Simulation summary

When IrB2 [R-3m, no. 166] is calculated with r2SCAN+rVV10, the total spin moment per formula unit is 0.00 μB.
We ran PBEsol+SOC on UGeTe [I4/mmm, no. 139] (remark: doubtful; other calculations of this phase find no net moment) and found that its total spin moment is 1.31 μB per formula unit.